DFT results

- Al4NiCo3 in Im-3m: PBE (remark: doubtful: it includes the strain energy of another functional's geometry) energy of mixing from NiAl and CoAl in the Pm-3m structure 12.85 meV/atom